Calculated properties

Crystal	Space group	System	Theory	Mean nearest-neighbor Mo–S bond distance [angstrom]	Mean nearest-neighbor Mo–Se bond distance [angstrom]
MoS1.257Se0.743	R3m	random alloy	r2SCAN+rVV10	2.41	2.52